Simulation summary

formula, space group, theory, remark, result
Fe2ZrSi2, "I4/mmm, #139", MACE-MPA-0 (machine-learned potential), -, unit cell volume (10 atoms) 139.5 Å³
CaN2I2, C2/m, r²SCAN+rVV10, -, conventional cell volume (Z = 2) 338.2 Å³
Mg3CdSTe3, "R3m, #160", rev-vdW-DF2, -, cell volume V (hexagonal axes) 766.7 Å³; number of atoms in the cell 24
BiP2O6F, "P2_1/c, #14", r²SCAN+rVV10, -, unit-cell volume 524.4 Å³; number of atoms in the cell 40; volume per atom 13.11 Å³
Fe3Co2Pt, P-3m1, EAM (force field), -, cell volume (6 atoms) 68.83 Å³
Rb2KAs, "P6_3/mmc, #194", SevenNet-0 (machine-learned potential), -, unit cell volume 339.5 Å³; number of atoms in the cell 8
Ba7AgAl17Se32, "P1, #1", r²SCAN, -, volume of the conventional unit cell 1656 Å³; number of atoms in the cell 57
Y2BiO3Br3, C2/m, r²SCAN, -, unit cell volume 804.2 Å³; number of formula units Z 4
KZr8Ga2Si4As2, Cmmm, r²SCAN, -, unit cell volume (34 atoms) 677.3 Å³
Rb2CaMgSb2, "P-4m2, #115", PET-OMAD-S (machine-learned potential), -, cell volume V 216.8 Å³; number of atoms in the cell 6; volume per atom 36.13 Å³
zirconium titanate, "P2_1, #4", SevenNet-l3i5+D3(BJ) (machine-learned potential), -, volume of the unit cell 129.2 Å³; number of atoms in the cell 12
BaPd2Si, "R-3m, #166", HSEsol, -, "cell volume (hexagonal axes, 12 atoms) 263.3 Å³"
ZrAuGa, P63mc, r²SCAN-L, -, unit cell volume 112.3 Å³; number of formula units Z 2
InGa3P3As, Amm2, HSE06, -, cell volume V 356.9 Å³; number of formula units Z 2
Al2AsP, "P-4m2, #115", r²SCANh, -, cell volume V 86.32 Å³; number of formula units Z 1
CsRbLu2O4, "P-6m2, #187", MACE-MPA-0 (machine-learned potential), -, volume of the unit cell 138.0 Å³; number of formula units Z 1
Ca5Sb3O, I4/mcm, r²SCAN, -, volume of the unit cell (36 atoms) 978.1 Å³; volume per atom 27.17 Å³
WNb2VO8, "Pmmm, #47", SevenNet-0 (machine-learned potential), doubtful: it relaxed to a cell whose proportions differ from the given one's by over 8%, conventional cell volume (12 atoms) 146.0 Å³; volume per atom 12.16 Å³
Ba3Hf2TiO9, "P-3m1, #164", r²SCAN, -, unit-cell volume 208.8 Å³; number of formula units Z 1
Cd4Mg3ZnS2Te6, "Cm, #8", PET-OMat-S (machine-learned potential), -, unit cell volume (32 atoms) 1019 Å³; volume per atom 31.84 Å³
YVSe4, "I4_1/a, #88", LDA, -, unit cell volume (24 atoms) 567.4 Å³; volume per atom 23.64 Å³
CaCuO2, P4/mmm, SevenNet-l3i5 (machine-learned potential), -, unit-cell volume (4 atoms) 48.07 Å³
CsPd2Bi2, "I4/mmm, #139", r²SCAN+rVV10, -, unit cell volume 301.8 Å³; number of atoms in the cell 10
hafnium(III) nitride, "P6_3/mmc, #194", LDA, -, unit cell volume (4 atoms) 44.49 Å³
CsK2TlCl4, "P2/m, #10", MACE-MPA-0 (machine-learned potential), -, volume of the conventional unit cell (8 atoms) 287.8 Å³
hexagonal close-packed elemental magnesium, -, r²SCAN, -, unit cell volume 44.88 Å³; number of atoms in the cell 2; volume per atom 22.44 Å³
Sn3S4Te2, "P3m1, #156", r²SCAN+D3(BJ), -, unit cell volume (9 atoms) 230.7 Å³
MnCoSb2As2, "Pm, #6", PBE, -, unit cell volume (Z = 1) 112.7 Å³
LaAu5Ge2, Immm, r²SCAN, -, unit cell volume (16 atoms) 324.5 Å³; volume per atom 20.28 Å³
Li2NbVSe4, "P-6m2, #187", PBEsol, -, unit-cell volume (Z = 1) 136.2 Å³
Mo2CoNiP2, P-62m, PBE, -, cell volume (Z = 3) 220.9 Å³
LiBi2, Pnnm, r²SCAN, -, cell volume V 173.9 Å³; number of formula units Z 2; volume per atom 28.99 Å³